Computed values

Formula; Space group; Method; Result
OsPt3Si4Y2; P-4m2; PET-OMat-S (machine-learned potential); "conventional cell volume 171.5 Å³; number of atoms in the cell 10; volume per atom 17.15 Å³"
antifluorite magnesium germanide; Fm-3m; HSE06 hybrid DFT; "volume of the unit cell 259.6 Å³; number of formula units Z 4"